First-principles data

r2SCAN predicts that MgHfCuZn (Imm2) has a cell volume V (8 atoms) of 130.4 Å³ and a volume per atom of 16.30 Å³.

r2SCAN predicts that monoclinic GaSr2AsN (No. 11) has a cell volume V (10 atoms) of 232.1 Å³.

r²SCAN+rVV10 predicts that orthorhombic C15H9N (No. 43) has a cell volume V of 2004 Å³, a number of formula units Z of 8 and a volume per atom of 10.02 Å³.

r2SCAN gives orthorhombic In7Si2 (No. 63) a cell volume V (144 atoms) of 3627 Å³.

HSE06 predicts that tetragonal VTlK2Se4 (No. 121) has a cell volume V (16 atoms) of 500.8 Å³ and a volume per atom of 31.30 Å³.

PBEsol gives orthorhombic Cd2Mg2CsAs3 (No. 47) a cell volume V (Z = 1) of 212.4 Å³.

r2SCAN predicts that cubic Mn3BeO4 (No. 215) has a cell volume V of 87.36 Å³ and a number of atoms in the cell of 8.

MACE-MPA-0 (machine-learned potential) gives trigonal Al2TiY3O9 (No. 164) a cell volume V (15 atoms) of 161.4 Å³ and a volume per atom of 10.76 Å³.

MACE-MPA-0 (machine-learned potential) gives tetragonal ReAgO4 (No. 88) a cell volume V (24 atoms) of 380.4 Å³.

r²SCAN+rVV10 gives Si4Se3 (R-3) a cell volume V (hexagonal axes, 42 atoms) of 1013 Å³.

r²SCAN+rVV10 gives NaSnN (P63mc) a cell volume V of 103.1 Å³, a number of atoms in the cell of 6 and a volume per atom of 17.19 Å³.

r²SCANh predicts that rhombohedral AlGa3BAs5 (No. 160) has a cell volume V (hexagonal axes, Z = 3) of 626.5 Å³.

PBEsol predicts that tetragonal Pb3BaSeS3 (No. 139) has a cell volume V (Z = 4) of 895.6 Å³.

LDA gives orthorhombic InAgTe2 (No. 26) a cell volume V of 261.1 Å³ and a number of atoms in the cell of 8.

r2SCAN predicts that tetragonal TiFe3N4 (No. 121) has a cell volume V of 180.0 Å³ and a number of atoms in the cell of 16.

r²SCAN+rVV10 gives monoclinic SmRb3F6 (No. 14) a cell volume V of 419.8 Å³, a number of atoms in the cell of 20 and a volume per atom of 20.99 Å³.

r2SCAN gives orthorhombic PdYCa2 (No. 62) a cell volume V of 486.7 Å³ and a number of atoms in the cell of 16.

r2SCAN gives trigonal MnCdSe2 (No. 164) (remark: not the ground state) a cell volume V (Z = 1) of 87.07 Å³ and a volume per atom of 21.77 Å³.

PBEsol predicts that orthorhombic SnMgGeO4 (No. 62) has a cell volume V of 440.7 Å³ and a number of formula units Z of 4.

LDA predicts that tetragonal Li2IrHg (No. 139) has a cell volume V of 107.8 Å³ and a number of atoms in the cell of 8.

PET-OMat-S (machine-learned potential) gives Ta6PtPd (P4/mmm) a cell volume V (Z = 1) of 139.1 Å³.

r²SCANh predicts that monoclinic K2Te5 (No. 12) has a cell volume V of 530.2 Å³ and a number of atoms in the cell of 14.

PBE predicts that cubic AlMoCoTi (No. 216) has a cell volume V of 231.9 Å³, a number of atoms in the cell of 16 and a volume per atom of 14.50 Å³.

PBEsol predicts that tetragonal InSr2Ge2 (No. 127) has a cell volume V of 264.1 Å³ and a number of atoms in the cell of 10.